[r²SCAN] YFeAl11 (C2/m): stiffness matrix element C46 = -8.4 GPa
[r²SCAN] Y2Ir2In (Immm): stiffness matrix element C11 = 194 GPa, stiffness matrix element C12 = 110 GPa, stiffness matrix element C13 = 88.4 GPa, stiffness matrix element C22 = 231 GPa, stiffness matrix element C23 = 64.5 GPa, stiffness matrix element C33 = 157 GPa
[r²SCAN] Y4IrSeS2 (P2/m): stiffness matrix element C44 = 58.7 GPa, stiffness matrix element C55 = 36.2 GPa, stiffness matrix element C66 = 47.8 GPa, stiffness matrix element C15 = -8.4 GPa, stiffness matrix element C25 = 16.2 GPa, stiffness matrix element C35 = -3.5 GPa
[r2SCAN+rVV10] tellurium dioxide (P-1): stiffness matrix element C24 = 9.6 GPa, stiffness matrix element C25 = 9.9 GPa, stiffness matrix element C26 = -2.4 GPa, stiffness matrix element C34 = -5.9 GPa, stiffness matrix element C35 = 15.0 GPa, stiffness matrix element C36 = -10.7 GPa
[r²SCAN] ZnMo2O7 (P2_1): stiffness matrix element C46 = -0.9 GPa
[r2SCAN+rVV10] C8H9NS (P2_1/c): stiffness matrix element C11 = 18.5 GPa, stiffness matrix element C12 = 6.9 GPa, stiffness matrix element C13 = 11.0 GPa, stiffness matrix element C22 = 15.7 GPa, stiffness matrix element C23 = 11.2 GPa, stiffness matrix element C33 = 28.6 GPa
[r²SCAN] LiGaGeO4 (R-3): stiffness matrix element C15 = 3.2 GPa
[r²SCAN] CaIrO3 (R-3): stiffness matrix element C11 = 238 GPa, stiffness matrix element C12 = 176 GPa, stiffness matrix element C13 = 103 GPa, stiffness matrix element C33 = 178 GPa, stiffness matrix element C44 = 59.7 GPa, stiffness matrix element C14 = 5.0 GPa